Calculated properties

We ran DFT (r2SCAN) on Ni₂PdZr [No. 123] and found that its mean net atomic charge of Zr from Bader analysis is 1.67 e, its mean net atomic charge of Ni from Bader analysis is -0.43 e and its mean net atomic charge of Pd from Bader analysis is -0.81 e.
When Mo₆NbW₅ [No. 71] is calculated with DFT (r2SCAN), the mean net atomic charge of Nb from Bader analysis is 0.77 e, the mean net atomic charge of W from Bader analysis is -0.11 e and the mean net atomic charge of Mo from Bader analysis is -0.03 e.
We ran DFT (r2SCAN) on MoNi₄Ru [No. 63] and found that its mean net atomic charge of Mo from Bader analysis is 0.83 e, its mean net atomic charge of Ni from Bader analysis is -0.16 e and its mean net atomic charge of Ru from Bader analysis is -0.21 e.
We ran r2SCAN+rVV10 on BiCa₃P [No. 62] and found that its mean net atomic charge of Ca from Bader analysis is 1.41 e, its mean net atomic charge of Bi from Bader analysis is -2.07 e and its mean net atomic charge of P from Bader analysis is -2.16 e.
We ran r2SCAN+rVV10 on paraelectric SbSI [Pnma] and found that its mean net atomic charge of Sb from Bader analysis is 1.21 e, its mean net atomic charge of S from Bader analysis is -0.81 e and its mean net atomic charge of I from Bader analysis is -0.40 e.
We ran DFT (r2SCAN) on Cu₅Zn₁₂Zr₂ [No. 166] and found that its mean net atomic charge of Zr from Bader analysis is 1.50 e, its mean net atomic charge of Cu from Bader analysis is -0.28 e and its mean net atomic charge of Zn from Bader analysis is -0.13 e.
We ran DFT (r2SCAN) on AgF₆GaMg [No. 163] and found that its mean net atomic charge of Ag from Bader analysis is 0.84 e, its mean net atomic charge of Mg from Bader analysis is 1.79 e, its mean net atomic charge of Ga from Bader analysis is 2.19 e and its mean net atomic charge of F from Bader analysis is -0.80 e.
When Cl₂MnOSn [No. 63] is calculated with r2SCAN+U+rVV10, the mean net atomic charge of Mn from Bader analysis is 1.47 e, the mean net atomic charge of Sn from Bader analysis is 1.32 e, the mean net atomic charge of O from Bader analysis is -1.34 e and the mean net atomic charge of Cl from Bader analysis is -0.72 e.
When Li₂O₆PV [No. 33] is calculated with DFT (r2SCAN), the mean net atomic charge of Li from Bader analysis is 0.91 e, the mean net atomic charge of V from Bader analysis is 2.28 e, the mean net atomic charge of P from Bader analysis is 3.86 e and the mean net atomic charge of O from Bader analysis is -1.33 e.
When PtSbTe₄ [No. 10] is calculated with r2SCAN+rVV10, the mean net atomic charge of Pt from Bader analysis is -0.40 e, the mean net atomic charge of Sb from Bader analysis is 0.55 e and the mean net atomic charge of Te from Bader analysis is -0.04 e.
We ran DFT (r2SCAN) on AuSi₂Ti₂ [No. 127] and found that its mean net atomic charge of Ti from Bader analysis is 1.35 e, its mean net atomic charge of Au from Bader analysis is -1.31 e and its mean net atomic charge of Si from Bader analysis is -0.69 e.
When CaRuY₃ [No. 12] is calculated with DFT (r2SCAN), the mean net atomic charge of Ca from Bader analysis is 0.97 e, the mean net atomic charge of Y from Bader analysis is 0.71 e and the mean net atomic charge of Ru from Bader analysis is -3.09 e.